Calculated properties

Q: What does r²SCAN give for trigonal KTi₆S₈ (No. 147)?
A: The absolute value of eQV_zz/h at the titanium nucleus is 14.3 MHz and the highest Ti NQR frequency is 2.76 MHz.

Q: What does r²SCAN+rVV10 give for monoclinic RbKTe₅ (No. 8)?
A: The absolute value of eQV_zz/h at the potassium nucleus is 1.14 MHz and the highest K NQR frequency is 0.589 MHz.

Task: estimate the r²SCAN result for hexagonal Mg₃PtAl₃Sn₂ (No. 189).
Answer: absolute value of eQV_zz/h at the aluminum nucleus 6.91 MHz, highest Al NQR frequency 1.96 MHz, electric field gradient Vzz at Sn 2.58 ×10²¹ V/m² and asymmetry parameter η of the Sn EFG tensor 0.00

Task: estimate the r²SCAN result for monoclinic RbCoIrS₃ (No. 11).
Answer: absolute value of eQV_zz/h at the cobalt nucleus 52.5 MHz and highest Co NQR frequency 11.1 MHz